Calculated properties

Task: estimate the r2SCAN+rVV10 result for cubic cesium bromide (110) covered by tetragonal copper dialuminide (110).
Answer: smallest cross-interface atomic separation 2.63 Å and interface dipole 1.79 eV

Task: estimate the r2SCAN+rVV10 result for P3121 GeO2(10-10) on P-6c2 BaTiSi3O9(11-20).
Answer: smallest cross-interface atomic separation 1.59 Å

Task: estimate the r2SCAN+rVV10 result for cubic carbon(110) covered by cubic zirconia(110).
Answer: smallest cross-interface atomic separation 1.47 Å

Task: estimate the r2SCAN+rVV10 result for trigonal barium zincate (10-10) covered by orthorhombic platinum silicide (011).
Answer: smallest cross-interface atomic separation 1.65 Å and interface dipole 2.99 eV

Q: What does r2SCAN+rVV10 give for tetragonal Zr3GeO8(001) covered by cubic niobium nitride (100)?
A: The smallest cross-interface atomic separation is 1.93 Å and the interface dipole is -1.70 eV.

Q: What does r2SCAN+rVV10 give for Fm-3m Cu(111) on C2/c NdNbO4(010)?
A: The smallest cross-interface atomic separation is 2.09 Å and the interface dipole is 1.07 eV.

Q: What does r2SCAN+rVV10 give for P63/mmc Hf3Al3C5(0001) on R-3c AlF3(10-11)?
A: The smallest cross-interface atomic separation is 1.76 Å and the interface dipole is -2.84 eV.

Q: What does r2SCAN+rVV10 give for P63/mmc MnSb(10-11) on P-421m BaTe3(100)?
A: The smallest cross-interface atomic separation is 2.59 Å and the interface dipole is -1.50 eV.